DFT results

| Formula | Space group | Method | Remark | Result | experiment |
|---|---|---|---|---|---|
| monoclinic TiSe<sub>2</sub>S | #11 | r²SCAN+rVV10 | - | crystallographic density D<sub>x</sub> 4.79 g/cm³; energy relative to competing phases 29 meV atom⁻¹; cohesive energy 4.38 eV per atom | - |
| Sr2ZnNbO6 | P2_1/c | r²SCAN | - | crystallographic density D<sub>x</sub> 5.67 g/cm³ | - |
| cubic VRuAuZn | #216 | r²SCAN | - | crystallographic density D<sub>x</sub> 11.88 g/cm³; average nearest-neighbor distance 2.660 Å; length of lattice vector a 6.143 Å; avg. NN distance at the Au site (8 neighbors) 2.660 Å | - |
| monoclinic Zn<sub>2</sub>Se<sub>3</sub>O<sub>8</sub> | #15 | r²SCAN | elastically unstable | crystallographic density D<sub>x</sub> 4.34 g/cm³ | - |
| amorphous Si15Te85 oxide | - | r²SCAN+rVV10 | a learned potential made the glass | dens. 5.196 g/cm³; Young modulus 44.5 GPa; average coordination number of the cations 4.07; average bond length 1.920 Å; formation energy per atom -1.36 eV per atom | - |
| CrVO4-type gallium(III) phosphate | #63 | r²SCAN | - | crystallographic density D<sub>x</sub> 4.43 g/cm³; energy relative to competing phases 29 meV atom⁻¹; cohesive energy 5.21 eV per atom | GaPO4 (P3121): density 3570 kg/m³, or 3.57 g/cm³ |
| trigonal SrAs<sub>2</sub>O<sub>6</sub> | #162 | SCAN | - | crystallographic density D<sub>x</sub> 4.97 g/cm³ | - |
| α-Fe2O3 | R-3c | r²SCAN+U | - | crystallographic density D<sub>x</sub> 5.23 g/cm³; energy relative to competing phases -108 meV atom⁻¹ | density 5.26 g/cm³ (hematite, from specific gravity) |
| tetragonal LaAg<sub>2</sub>F<sub>8</sub> | #97 | r²SCAN | - | crystallographic density D<sub>x</sub> 4.77 g/cm³ | - |
| a-Si<sub>0.5</sub>La<sub>0.31</sub>Zr<sub>0.19</sub>O<sub>0.942</sub>N<sub>0.602</sub> | - | r²SCAN+rVV10 | a learned potential made the glass | dens. 4.633 g/cm³; Young modulus 101.620 GPa; average coordination number of the cations 5.295; average bond length 2.138 Å; formation energy per atom -2.569 eV per atom | - |
| tetragonal Lu<sub>2</sub>HfZrAuTl<sub>3</sub> | #99 | r²SCAN | - | crystallographic density D<sub>x</sub> 13.03 g/cm³; energy relative to competing phases 88 meV atom⁻¹; cohesive energy 4.09 eV per atom; density of states at the Fermi level 0.74 per eV per atom | - |
| orthorhombic LaRh<sub>2</sub>Ga<sub>3</sub> | #63 | r²SCAN | - | crystallographic density D<sub>x</sub> 8.42 g/cm³ | - |